Computed values

Within r²SCAN, N_{O}-N_{O} in alpha-aluminum(III) oxide (R3̄c, no. 167) (remark: N_O–N_O(+4) may not be converged; the host may rearrange around N_O–N_O(+4)) is found to have a binding energy (positive if they attract) (N_O(+2) + N_O(+2) → N_O–N_O(+4)) of 2.30 eV. V14WRu (Cmmm) was studied in r²SCAN, where its states at Fermi level with spin-orbit coupling equals 1.23 per eV per atom and its cohesive energy with spin-orbit coupling equals 5.01 eV/atom. Within r²SCAN, V14FeRu (P4/mmm) is found to have a nearest neighbours (V–Fe) of 2.55 Å, a nearest neighbours (V–V) of 2.56 Å and a nearest neighbours (V–Ru) of 2.57 Å. Within r2SCAN+rVV10, La₄GeP₂ (Cmcm, no. 63) is found to have a bulk modulus of 60 GPa. Within MACE-MPA-0 (machine-learned potential), NaAuSrSe₂ (sodium gold strontium selenide) (P2/c, no. 13) is found to have a lowest optical phonon at the zone centre (negative if imaginary) of 40.58 cm⁻¹. Sc3ZrIn (C2/m) was studied in r²SCAN, where its electrons outside the atoms per formula unit equals 0.07. RbPSe₃ (P3₁21, no. 152) was studied in strained cells' levels (r2SCAN, without spin-orbit coupling), where its holes' deformation potential equals 1.1 eV. Within r2SCAN+rVV10 with HSE06 band edges, the point defect Te_{As} in ZnInAsTe (R3m, no. 160) is found to have a transition level above valence band (+1/0) of 1.01 eV and a transition level below conduction band (+1/0) of 0.01 eV. Within GGA-PBEsol, PdAuSb4 (P4/mmm) is found to have a volume of 24.5 Å³ per atom. Tl₂CrZr₂Se₆ (thallium chromium zirconium selenide) (C2/m, no. 12) was studied in HSE06, where its computed least direct gap equals 0.96 eV and its computed band gap with spin-orbit coupling equals 0.75 eV. The (10-1) surface of CaPb2UO6 (P21/c) (ending in O over O, from the bulk band edges) was studied in r²SCAN, where its surface electron affinity equals 3.76 eV. Within GGA-PBEsol, LiAg2Ga3O6 (C2/m) is found to have a transverse speed of sound in a polycrystal of 2.593 km/s and an elastic Debye temperature of 383.7 K. Within r²SCAN, GdAuIn intermetallic (P6̄2m, no. 189) is found to have an interband ε2 (0.5 eV) of 22, an interband ε2 (0.75 eV) of 21, an interband ε2 (1 eV) of 39, an interband ε2 (1.25 eV) of 41, an interband ε2 (1.5 eV) of 30 and an interband ε2 (2 eV) of 24. Lu₂Cu₂O₅ (lutetium copper oxide) (Pna2₁, no. 33) was studied in r²SCAN, where its mean Bader charge (Lu) equals 2.21 e, its mean Bader charge (Cu) equals 1.11 e and its mean Bader charge (O) equals -1.33 e. Within r2SCAN+rVV10, PtTe (R-3m) is found to have a mean phonon frequency (Pt) of 116 cm-1 and a mean phonon frequency (Te) of 126 cm-1. Within r²SCAN, Pd₃CuZn₄ intermetallic (P4/mmm, no. 123) is found to have a states at the Fermi level of 0.26 per eV per atom. Mg₆Ni₁₆As₇ (magnesium nickel arsenide) (Fm3̄m, no. 225) was studied in r²SCAN, where its reflectance (450 nm) equals 50 %, its reflectance (550 nm) equals 49 %, its reflectance (633 nm) equals 50 % and its reflectance (650 nm) equals 49 %. Rb2NbNiS4 (Fddd) was studied in r2SCAN+rVV10, where its nearest neighbours (Ni–S) equals 2.28 Å, its nearest neighbours (Nb–S) equals 2.29 Å and its nearest neighbours (Rb–S) equals 3.45 Å. Within r2SCAN+rVV10, CsRb₂TlBi₂ intermetallic (Ibam, no. 72) is found to have a quadrupole coupling size (Bi) of 719 MHz and a highest NQR line (Bi) of 119 MHz. Sr2CuRh3O8 (Cm) was studied in r2SCAN+U, where its Curie Weiss temperature equals 37 K. a Fm3̄m Au(100)/C2/m CuNbO₃(110) stack was studied in r2SCAN+rVV10, where its shortest distance across equals 2.55 Å and its interface dipole equals 0.169 eV. Within r2SCAN+D3(BJ), CsRbNa₂Se₂ (cesium rubidium sodium selenide) (P4mm, no. 99) is found to have an electron effective mass of 0.27 electron masses. Within r2SCAN and PBEsol+U, La₄VOSe₆ (P6₃mc, no. 186) is found to have a largest shear thickness coupling k2 of 0.7 %, a largest clamped film e31f of 0.16 C/m² and a largest harvesting figure of 0.13 GPa. Within r²SCAN, ScPtB4 (Pbam) is found to have a unscreened plasma energy of free electrons of 2.95 eV, a lowest plasmon of 21.08 eV, a sunlight absorbed by an opaque piece of 51 %, a daylight through a 10 nm film of 36 %, a width of hyperbolic range of 0.00 eV and a mean interband ε2 from 800 to 2500 nm of 30.